Calculated properties

Q: What does r²SCAN+rVV10 give for wulfenite (PbMoO4) (I41/a)?
A: The unit cell volume (24 atoms) is 352.6 Å³.

Task: estimate the GFN1-xTB (tight binding) result for C2GeSi (C2/m, monoclinic).
Answer: unit cell volume 199.3 Å³, number of formula units Z 4 and volume per atom 12.46 Å³

Task: estimate the B1WC result for MgHfN2 (R-3m).
Answer: unit cell volume (hexagonal axes, Z = 3) 131.4 Å³ and volume per atom 10.95 Å³

Q: What does HSE06 give for GeIn2N4Zn (I-42m, tetragonal)?
A: The unit cell volume is 213.4 Å³ and the number of formula units Z is 2.